DFT results

Formula, Space group, Case, measured, Functional, Remark, Result
orthorhombic Ba4B2ON4, Cmce, "Co-on-Ba substitution (Co_Ba), site (0, 0.19, 0.31), multiplicity 8, Wyckoff letter f", -, r²SCAN with HSE06 band edges, -, "no-phonon line energy for hole trapping by the defect in charge state -1 2.29 eV; relaxation energy E_rel (hole capture, initial charge -1) 1.05 eV; avg. phonon energy (h⁺ capture at q = -1) 52 meV; lower limit of the Huang-Rhys parameter for hole capture at q = -1 20.3; classical hole capture barrier from the configuration coordinate diagram (initial charge -1) 0.37 eV; luminescence band maximum for radiative capture of a hole by the defect with charge -1 1.24 eV"
monoclinic magnesium scandium tantalum nitride (Mg3Sc2TaN6), C2/m, -, -, DFT-r2SCAN, -, E_f -1.44 eV atom⁻¹
orthorhombic LaGaAl2 intermetallic, Cmcm, -, -, DFT-r2SCAN, -, C44 70.5 GPa; C55 54.1 GPa; C66 29.8 GPa
triclinic Na4PuO4(OH)3·2H2O, P-1, -, -, DFT-HSE06, -, calculated E_gap 3.62 eV
monoclinic Ba2SnOF6, Cc, -, -, DFT-r2SCAN, -, C46 3.5 GPa
orthorhombic lanthanum magnesium germanide (La4Mg5Ge6), Cmc21, -, -, DFT-r2SCAN, -, ε1 at 633 nm 13; imaginary part of the dielectric function at 633 nm 23
monoclinic Cs2TlSbBr6, P21/c, -, -, r²SCAN+rVV10, -, "conduction-band density-of-states effective mass 0.57 m₀; effective density of states at the conduction band edge at 300 K 1.1e+19 cm^-3; energy separation to the next conduction band 0.01 eV; mh* 0.23 m₀; m*_DOS,h 0.22 m₀; Nv at 300 K 2.6e+18 cm^-3"
orthorhombic Ta3Ru5 intermetallic, Cmmm, -, -, DFT-r2SCAN, -, "plasma energy 4.42 eV; square root of the mean-square Fermi velocity 4.48 ×10⁵ m/s; ρλ 12.2 ×10⁻¹⁶ Ω m²; ħω_p,min 3.85 eV; ωp,max 4.90 eV; product of bulk resistivity and mean free path (ρ0λ) along the optimal axis 9.91 ×10⁻¹⁶ Ω m²"
NaMg3(HPO4)2(PO4), C2/c, -, -, r²SCAN shifted to the HSE06 gap, -, "E_onset (direct absorption, α = 1/μm) 7.99 eV; calculated absorption edge offset above Eg 0.56 eV; E_onset (direct absorption, α = 10/μm) 9.14 eV; linear absorption coefficient (direct transitions, 589 nm) 0.00 per μm; ideal solar cell efficiency η (thickness L = 0.5 μm, direct absorption) 0.0 %"
Y2Mg2Pd3, C2/m, -, -, DFT-r2SCAN, -, worst-axis ρ0λ 17.0 ×10⁻¹⁶ Ω m²
ScOBr/PtTeS bilayer, -, -, -, r²SCAN+rVV10, -, interlayer binding energy 11.1 meV/Å²; d_interlayer 3.39 angstrom; interlayer dipole step -0.118 eV
orthorhombic thorium cobalt carbide (ThCoC2), Amm2, -, -, DFT-r2SCAN, -, zz component of the Th electric-field-gradient tensor in its principal axis system -20.3 ×10²¹ V/m²; ηQ(Th) 0.15; magnitude of e²qQ/h at the Th site 1527 MHz; highest pure quadrupole resonance frequency of thorium 456 MHz; zz component of the Co electric-field-gradient tensor in its principal axis system 4.41 ×10²¹ V/m²; ηQ(Co) 0.07
monoclinic Tl2Ga3P3S3, Pm, -, -, DFT-r2SCAN, without LO-TO splitting, ω_max(Γ) 393 cm^-1
K4OI2, I4/mmm, -, -, r²SCAN+rVV10 shifted to the HSE06 gap, -, "RI (long-wavelength limit) 1.70; clamped-ion dielectric permittivity ε(∞) 2.90; n(589 nm) 1.75; Δn(λ → ∞) 0.014; 589 nm birefringence 0.015; E_onset (direct absorption, α = 1/μm) 2.92 eV"
rhombohedral palladium phosphide (Pd7P3), R-3, -, "Pd7P3 (rhombohedral, R3): density = 9.53 g/cm³ (X-ray density, X-ray diffraction)", DFT-r2SCAN, -, rigidity modulus 28.9 GPa; Young's modulus 82.0 GPa; Poisson ratio 0.42; theoretical density 9.42 g/cm³; B 162 GPa; universal anisotropy index (5G_V/GR + KV/KR − 6) 0.88
monoclinic manganese fluoride (MnF4), P21/c, 300 K, -, r²SCAN+U+rVV10, -, frequency ω at which the normalized cumulative κL of 100 nm grains reaches 50% 55 cm^-1; frequency ω at which the normalized cumulative κL of 100 nm grains reaches 90% 295 cm^-1
rhombohedral hafnium nitride (Hf3N4), R-3m, "neutral vacancy on the N sublattice (V_N), at the N-rich extreme", -, DFT-r2SCAN, -, defect formation enthalpy ΔHf 3.34 eV
hexagonal calcium gallium nitride (Ca6GaN5), P63/mcm, "(10-11) slab, outermost layer CaN, subsurface Ca, from the bulk band edges", -, DFT-HSE06, -, surface IP 3.97 eV
tetragonal Y3Zn2Al intermetallic, P4/mmm, -, -, DFT-r2SCAN, -, mean atomic volume 22.9 A^3/atom
monoclinic SrSiP2, C2/c, -, -, DFT-r2SCAN, -, E_f -0.84 eV atom⁻¹
monoclinic bismuth indium oxide (BiIn2O5), C2/c, -, -, DFT-r2SCAN, -, d ln μ/d ln V of the magnetic moment μ 5.51; B 138 GPa
monoclinic niobium tungsten molybdenum telluride (NbWMoTe6), Cm, -, -, r²SCAN+rVV10, -, average Te-site bond length (3 nearest neighbors) 2.745 angstrom
hexagonal Y3CuSiS7, P63, "Al-on-Si substitution (Al_Si), optimal growth conditions for forming the defect", -, r²SCAN with HSE06 band edges, further charges may be stable, ΔHf (EF = E_VBM + Eg/2) -0.08 eV
"cubic LiZn(110) deposited on orthorhombic V2B3(010), fit 3", -, -, -, r²SCAN+rVV10, -, W_sep 2.92 J m-2; minimum atom–atom distance between film and substrate 2.29 angstrom; work function of LiZn minus that of V2B3 -0.353 eV
KLa5V2O13, C2/m, -, -, DFT-r2SCAN, -, electron effective mass 8.30 m₀
hexagonal ytterbium cadmium germanide (YbCdGe), P-62m, -, -, DFT-r2SCAN, -, "ε″ (interband, 0.5 eV) 34; ε″ (interband, 0.75 eV) 39; ε″ (interband, 1 eV) 18; ε″ (interband, 1.25 eV) 16; ε″ (interband, 1.5 eV) 15; ε″ (interband, 2 eV) 31"
monoclinic CuAlTeSe, Cc, hole self-trapping, -, DFT-r2SCAN, no self-trapped carrier was found, E_trap 0.00 eV
hexagonal C3H3InO6, P63, "Cl-on-O substitution (Cl_O), equilibrated with the material's decomposition phases, lattice site 6c (0.02, 0.58, 0.76)", -, r²SCAN+rVV10 with HSE06 band edges, further charges may be stable, ΔHf (EF = E_VBM + Eg/2) 2.50 eV
monoclinic gold chromium oxide (AuCrO4), P21/m, -, -, DFT-HSE06, -, clamped-ion dielectric permittivity ε(∞) 10.4; refractive index 3.23; refractive index anisotropy (Δn) 2.326; sub-gap reflectivity R 0.278; αe 15.8 Å³ per formula unit
orthorhombic bismuth magnesium oxide (BiMgO3), Pnma, conduction electrons, -, HSE06 + SOC, -, highest power factor normalised by the relaxation time at 300 K 10 ×10¹⁰ W/(m K² s); highest power factor normalised by the relaxation time at 600 K 7.0 ×10¹⁰ W/(m K² s); highest power factor normalised by the relaxation time at 900 K 1.5 ×10¹⁰ W/(m K² s)
monoclinic La4IrPtAu2 intermetallic, P2/m, "(1 0 -1) slab, outermost layer La, subsurface PtAu and, on the other side, outermost layer La2IrAu, subsurface La", -, DFT-r2SCAN, -, mean specific surface energy 0.70 J m-2; mean direction-averaged surface stress (tensile positive) 0.8 N/m
PbNi2F9, C2, -, -, DFT-HSE06, -, calculated E_gap 1.34 eV